DFT results

crystal	space group	theory	result
TaSiP	P4/nmm	DFT (r2SCAN)	cell volume (6 atoms) 90.48 Å³
GaInSe2	R3m	PBE+D3(BJ)	cell volume (hexagonal axes, 12 atoms) 319.6 Å³
SnSiC2	P-4m2	DFT-PBE	cell volume (4 atoms) 52.72 Å³; volume per atom 13.18 Å³
CuGa3As2Te2	P-4m2	HSE06+D3	volume of the unit cell 192.6 Å³; number of atoms in the cell 8
Sn3Si2	R3m	HISS	unit cell volume (hexagonal axes, 30 atoms) 843.0 Å³
NaKSe2O7	P-1	DFT (r2SCAN)	conventional cell volume (Z = 2) 331.8 Å³
Pb4PdPtCa2	Amm2	DFT (r2SCAN)	volume of the unit cell (Z = 2) 403.7 Å³
Ti3C2N	P-3m1	optB86b-vdW	cell volume V (Z = 1) 59.26 Å³
PbPt2Ge2	P63/mmc	r2SCAN+SOC	unit-cell volume (10 atoms) 196.7 Å³; volume per atom 19.67 Å³
ScNaS2	P3m1	vdW-DF2	unit cell volume 170.5 Å³; number of atoms in the cell 8
TiSnBa2O6	P4/mmm	rigid-ion Morse (force field)	cell volume 134.4 Å³; number of atoms in the cell 10
RhPtAl2	Fm-3m	DFT (LDA)	cell volume (16 atoms) 216.0 Å³; volume per atom 13.50 Å³
thallium indium disulfide-II	R-3m	DFT-PBEsol	conventional cell volume (hexagonal axes) 281.2 Å³; number of atoms in the cell 12; volume per atom 23.43 Å³
AlCoMg30O32	P4/mmm	r2SCAN+U	unit cell volume (64 atoms) 593.3 Å³
rock-salt scandium mononitride	-	PET-MAD-S 1.6 (machine-learned potential)	cell volume 89.81 Å³; number of atoms in the cell 8; volume per atom 11.23 Å³
CuTaW2	P4mm	DFT (r2SCAN)	volume of the unit cell 61.47 Å³; number of formula units Z 1